Simulation summary

Hf3Nb3CoSb2 [P-62m] | HSE06 | volume of the unit cell (Z = 1): 171.1 Å³
Al3Ga3InAs7 [R3m, no. 160] | PET-OMat-S+D3(BJ) (machine-learned potential) | unit cell volume (hexagonal axes, Z = 3): 992.5 Å³
AgNa2Cl [Cmcm, no. 63] | GAM | conventional cell volume: 425.0 Å³ | number of atoms in the cell: 16 | volume per atom: 26.56 Å³
Ru16CrBi7O48 [P-31m, no. 162] | r2SCAN | unit cell volume: 888.5 Å³ | number of atoms in the cell: 72
ZrHf2LuC2N2 [Pmma, no. 51] | r2SCAN | unit-cell volume (16 atoms): 201.1 Å³
Pd4SiGe3 [Pm] | PBE | unit cell volume: 131.5 Å³ | number of formula units Z: 1
Laves phase Bi2Rb | rev-vdW-DF2 | volume of the unit cell (24 atoms): 877.9 Å³
AlIn2GaN4 [I-4, no. 82] | r2SCAN | unit-cell volume: 208.7 Å³ | number of atoms in the cell: 16
Au5Cu [P2/m, no. 10] | PBEsol | conventional cell volume (6 atoms): 96.64 Å³ | volume per atom: 16.11 Å³
AsAlN2 [P3m1, no. 156] | PET-OMat-S+D3(BJ) (machine-learned potential) | cell volume V: 54.05 Å³ | number of atoms in the cell: 4 | volume per atom: 13.51 Å³
Ca4PCl5 [C2/m, no. 12] | LDA | conventional cell volume: 504.6 Å³ | number of atoms in the cell: 20
Li2RhAlO4 [P-3m1] | AM05 | unit-cell volume: 86.95 Å³ | number of formula units Z: 1
TiPtSr2O6 [P2_1/c, no. 14] | r2SCAN | cell volume: 242.0 Å³ | number of atoms in the cell: 20 | volume per atom: 12.10 Å³
AgRhS2 [P-3m1] | SG4 | volume of the conventional unit cell: 65.79 Å³ | number of formula units Z: 1 | volume per atom: 16.45 Å³
Zn3BeSeTe3 [Cm, no. 8] | r2SCAN | cell volume V: 409.2 Å³ | number of atoms in the cell: 16
HgCd3SSeTe2 [Cm, no. 8] | Stillinger-Weber (force field) | volume of the unit cell: 478.9 Å³ | number of formula units Z: 2 | volume per atom: 29.93 Å³